compound	space group	theory	magnetization M [μB/atom]
FeNbHf2	P4/nmm	DFT-r2SCAN	0.00
Ni7Fe2Y3	R-3m	DFT-r2SCAN	0.00
Cu4AuEr	F-43m	DFT-PBEsol	0.41
CeBa2K3O6	C2/m	DFT-r2SCAN	0.08